Computed values

| formula | symmetry | case | theory | remark | result |
|---|---|---|---|---|---|
| Zn3P2S8 | P-4n2 | electrons | r2SCAN with spin–orbit coupling | - | thermopower at 300 K for a doping level of 1e+18 cm⁻³ -529 uV/K; thermopower at 300 K for a doping level of 1e+19 cm⁻³ -333 uV/K; thermopower at 300 K for a doping level of 1e+20 cm⁻³ -151 uV/K |
| schafarzikite-type ZnSb₂O₄ | - | holes | r2SCAN with spin–orbit coupling | - | thermopower at 300 K for a doping level of 1e+18 cm⁻³ 698 uV/K; thermopower at 300 K for a doping level of 1e+19 cm⁻³ 500 uV/K; thermopower at 300 K for a doping level of 1e+20 cm⁻³ 304 uV/K; thermopower at 300 K for a doping level of 1e+21 cm⁻³ 134 uV/K |
| BaAg2SiSeS3 | P1 | holes | r2SCAN with spin–orbit coupling | - | thermopower at 300 K for a doping level of 1e+18 cm⁻³ 393 uV/K; thermopower at 300 K for a doping level of 1e+19 cm⁻³ 204 uV/K; thermopower at 300 K for a doping level of 1e+20 cm⁻³ 65 uV/K |
| Bi₂ZnCaSr | Cmc2₁ | negative charge carriers (e⁻) | r2SCAN with spin–orbit coupling | The undoped crystal's own electrons and holes change the coefficient by 10 μV/K or more up to 10¹⁹ per cm³ at 300 K, up to 10²⁰ at 600 K and up to 10²⁰ at 900 K, and the second set's often at heavier doping and lower temperature too. Those values hang on the overlap, and on giving electrons and holes the same relaxation time. r2SCAN can close a real gap. HSE06 gives these bands no gap | thermopower at 300 K for a doping level of 1e+18 cm⁻³ -10 uV/K; thermopower at 300 K for a doping level of 1e+19 cm⁻³ -17 uV/K; thermopower at 300 K for a doping level of 1e+20 cm⁻³ -53 uV/K; thermopower at 300 K for a doping level of 1e+21 cm⁻³ -16 uV/K |
| CaZn₃C₄O₁₂ | R32 | holes | r2SCAN with spin–orbit coupling | - | thermopower at 300 K for a doping level of 1e+18 cm⁻³ 664 uV/K; thermopower at 300 K for a doping level of 1e+19 cm⁻³ 467 uV/K; thermopower at 300 K for a doping level of 1e+20 cm⁻³ 276 uV/K; thermopower at 300 K for a doping level of 1e+21 cm⁻³ 121 uV/K |
| spinel In₂ZnO₄ | - | holes | HSE06 with spin–orbit coupling | - | thermopower at 300 K for a doping level of 1e+18 cm⁻³ 860 uV/K; thermopower at 300 K for a doping level of 1e+19 cm⁻³ 662 uV/K; thermopower at 300 K for a doping level of 1e+20 cm⁻³ 463 uV/K; thermopower at 300 K for a doping level of 1e+21 cm⁻³ 263 uV/K |
| CdSb₂ | I4₁22 | negative charge carriers (e⁻) | r2SCAN with spin–orbit coupling | The undoped crystal's own electrons and holes change the coefficient by 10 μV/K or more up to 10¹⁸ per cm³ at 300 K, up to 10¹⁹ at 600 K and up to 10¹⁹ at 900 K, and the second set's often at heavier doping and lower temperature too. Those values hang on the gap, and on giving electrons and holes the same relaxation time. r2SCAN usually makes a gap too narrow. HSE06 gives these bands a gap of 0.34 eV | thermopower at 300 K for a doping level of 1e+18 cm⁻³ -234 uV/K; thermopower at 300 K for a doping level of 1e+19 cm⁻³ -102 uV/K; thermopower at 300 K for a doping level of 1e+20 cm⁻³ -38 uV/K |
| TlHP₂O₇ | P2₁/c | negative charge carriers (e⁻) | HSE06 with spin–orbit coupling | - | thermopower at 300 K for a doping level of 1e+18 cm⁻³ -415 uV/K; thermopower at 300 K for a doping level of 1e+19 cm⁻³ -224 uV/K; thermopower at 300 K for a doping level of 1e+20 cm⁻³ -75 uV/K |
| Tl₂Ba | P6₃/mmc | holes | HSE06 with spin–orbit coupling | - | thermopower at 300 K for a doping level of 1e+18 cm⁻³ -12 uV/K; thermopower at 300 K for a doping level of 1e+19 cm⁻³ -10 uV/K; thermopower at 300 K for a doping level of 1e+20 cm⁻³ 4 uV/K; thermopower at 300 K for a doping level of 1e+21 cm⁻³ 8 uV/K |
| SrAlO₄B | Pccn | holes | r2SCAN with spin–orbit coupling | The holes are so heavy that they may hop rather than move in bands, which the calculation assumes | thermopower at 300 K for a doping level of 1e+18 cm⁻³ 752 uV/K; thermopower at 300 K for a doping level of 1e+19 cm⁻³ 554 uV/K; thermopower at 300 K for a doping level of 1e+20 cm⁻³ 356 uV/K; thermopower at 300 K for a doping level of 1e+21 cm⁻³ 164 uV/K |
| Ca3Ge2As4 | P21/c | electrons | HSE06 | - | thermopower at 300 K for a doping level of 1e+18 cm⁻³ -535 uV/K; thermopower at 300 K for a doping level of 1e+19 cm⁻³ -338 uV/K; thermopower at 300 K for a doping level of 1e+20 cm⁻³ -158 uV/K; thermopower at 300 K for a doping level of 1e+21 cm⁻³ -31 uV/K |
| ScCuS₂ | P3m1 | holes | r2SCAN with spin–orbit coupling | The undoped crystal's own electrons and holes change the coefficient by 10 μV/K or more up to 10¹⁸ per cm³ at 900 K, and the second set's often at heavier doping and lower temperature too. Those values hang on the gap, and on giving electrons and holes the same relaxation time. r2SCAN usually makes a gap too narrow. HSE06 gives these bands a gap of 1.89 eV | thermopower at 300 K for a doping level of 1e+18 cm⁻³ 546 uV/K; thermopower at 300 K for a doping level of 1e+19 cm⁻³ 352 uV/K; thermopower at 300 K for a doping level of 1e+20 cm⁻³ 182 uV/K; thermopower at 300 K for a doping level of 1e+21 cm⁻³ 65 uV/K |